DFT results

P-type conduction in monoclinic SrC2 was studied in r2SCAN+SOC, where its Seebeck coefficient (1e+18 cm⁻³ doping, 300 K) equals 747 μV/K, its Seebeck coefficient (1e+19 cm⁻³ doping, 300 K) equals 549 μV/K, its Seebeck coefficient (1e+20 cm⁻³ doping, 300 K) equals 352 μV/K and its Seebeck coefficient (1e+21 cm⁻³ doping, 300 K) equals 169 μV/K.
Within r²SCAN, FeRh2B (Pnma) is found to have a Fe 3d projected DOS at the Fermi level (states/eV per Fe atom) of 0.84, a Rh 4d projected DOS at the Fermi level (states/eV per Rh atom) of 0.30 and a B 2p projected DOS at the Fermi level (states/eV per B atom) of 0.16.